compound	space group	method	result
ScGa3Al4N8	P3m1, #156	DFT-PBEsol	unit cell volume 180.1 Å³; number of atoms in the cell 16; volume per atom 11.25 Å³
MnFeAl2	P4/mmm	PET-OMat-S (machine-learned potential)	conventional cell volume 49.16 Å³; number of formula units Z 1
SrHgSiS4	Ama2	r2SCAN+rVV10	volume of the unit cell 667.2 Å³; number of atoms in the cell 28
HfZrGeTiO8	I-4	DFT-r2SCAN	unit cell volume 248.3 Å³; number of formula units Z 2; volume per atom 10.35 Å³
Al2V2S5	R-3m, #166	r2SCAN+rVV10	volume of the conventional unit cell (hexagonal axes) 515.4 Å³; number of atoms in the cell 27; volume per atom 19.09 Å³
Ga3P2As	P3m1, #156	PET-OMAD-S (machine-learned potential)	unit cell volume 125.7 Å³; number of atoms in the cell 6
Nb2O5 (diniobium pentoxide)	Pnma, #62	DFT-r2SCAN	volume of the unit cell 500.4 Å³; number of formula units Z 4
Ta2RuRh	C2/m, #12	DFT-r2SCAN	volume of the conventional unit cell 253.3 Å³; number of formula units Z 4